Calculated properties

Sc$_{12}$FeRu$_{17}$Sn$_{6}$ [P-31m, trigonal] | r2SCAN | unit cell dimension a: 7.896 Å | c-axis lattice parameter: 10.84 Å
YBiMg$_{2}$O$_{6}$ [R3, rhombohedral] | r2SCAN (remark: signs depend on the cell's orientation) | optical-phonon contribution to the Pockels tensor element r$_{13}$: -3.87 pm/V | optical-phonon contribution to the Pockels tensor element r$_{22}$: -0.87 pm/V | optical-phonon contribution to the Pockels tensor element r$_{33}$: 0.18 pm/V | optical-phonon contribution to the Pockels tensor element r$_{51}$: -0.35 pm/V | optical-phonon contribution to the Pockels tensor element r$_{11}$: 0.04 pm/V | optical-phonon contribution to the Pockels tensor element r$_{41}$: 0.52 pm/V
amorphous titanium-tungsten-cobalt-nitrogen (28 at.% Ti, 28 at.% W, 27 at.% Co and 17 at.% N) | r2SCAN (remark: a learned potential made the glass; this method failed its lab check) | lattice thermal conductivity at 300 K: 0.51 W/(m K)
Rb3Rh2Br9 [P63/mmc] | r²SCAN+rVV10 | rubidium phonon band centre: 61 cm^-1 | rhodium phonon band centre: 193 cm^-1 | bromine phonon band centre: 113 cm^-1
CaMgGe [Pnma, orthorhombic], electrons in the conduction band | HSE06 + SOC | highest power factor normalised by the relaxation time at 300 K: 12 ×10¹⁰ W/(m K² s) | highest power factor normalised by the relaxation time at 900 K: 72 ×10¹⁰ W/(m K² s)
GeO$_{2}$(100) (rutile type)/Pt(001) interface | r²SCAN+rVV10 | interlayer distance at the interface: 2.32 Å
NaBa$_{2}$SrTi$_{2}$Ta$_{2}$O$_{12}$ [R-3m, rhombohedral] | r2SCAN | net magnetic moment μ: 0.0 μB/atom
Ag$_{2}$Au$_{4}$Ga$_{3}$ [Cmce, orthorhombic] | r2SCAN | formation energy: -0.1 eV per atom